r²SCAN run on Ba₂PdPt₂ (C2/c, No. 15) finished: shortest Pd–Pt bond length = 2.73 Å, shortest Ba–Pt bond length = 3.13 Å
r²SCAN run on PdCd₂Ga (F4̄3m, No. 216) finished: theoretical band-gap energy = 0.00 eV